{"formula": "Ni5Co2SiGe3", "sg": "P3m1", "case": "+1.8% shear strain between [1-100] and [11-20]", "xc": "PBEsol+DMFT", "Sommerfeld constant [mJ/(mol K²)]": 18.14}
{"formula": "YCo", "sg": "P21/m", "xc": "PBEsol+DMFT", "Sommerfeld constant [mJ/(mol K²)]": 6.630}
{"formula": "Sc3Ni2Zn", "sg": "P4/mmm", "xc": "r²SCAN", "ΔE_hull [meV per atom]": 0.0, "cohesive energy [eV atom⁻¹]": 4.26, "electronic DOS g(E_F) [per eV per atom]": 0.61, "bare electronic specific heat coefficient γ [mJ/(mol K²)]": 8.58, "density ρ [g/cc]": 5.32}
{"formula": "Co4Zn", "sg": "I4/m", "case": "(101) surface plane, slab thickness = 8.9 Å", "xc": "PBEsol+DMFT", "Sommerfeld constant [mJ/(mol K²)]": 98.25}
{"formula": "AgAu2Zn", "sg": "P4/mmm", "xc": "r²SCAN", "ΔE_hull [meV per atom]": 0.0, "cohesive energy [eV atom⁻¹]": 2.96, "electronic DOS g(E_F) [per eV per atom]": 0.25, "bare electronic specific heat coefficient γ [mJ/(mol K²)]": 2.40, "density ρ [g/cc]": 14.26, "formation energy E_f calculated with spin–orbit coupling (SOC) [eV atom⁻¹]": -0.164}
{"formula": "Na3Pu2SnS6", "sg": "C2/m", "xc": "r²SCAN", "ΔE_hull [meV per atom]": 21, "cohesive energy [eV atom⁻¹]": 4.13, "electronic DOS g(E_F) [per eV per atom]": 0.39, "bare electronic specific heat coefficient γ [mJ/(mol K²)]": 11.0, "density ρ [g/cc]": 5.08, "formation energy E_f calculated with spin–orbit coupling (SOC) [eV atom⁻¹]": -1.570}
{"formula": "amorphous Ni52Ir39Ta9", "xc": "r²SCAN", "remark": "a learned potential made the glass; some cells are partly ordered", "phonon entropy S_ph (T = 300 K) [k_B per atom]": 4.17, "vibrational zero-point energy [meV per atom]": 30.7}
{"formula": "VMn2Si", "sg": "P4/mmm", "case": "+3% biaxial strain in the (001) plane", "xc": "PBEsol+DMFT", "Sommerfeld constant [mJ/(mol K²)]": 13.964}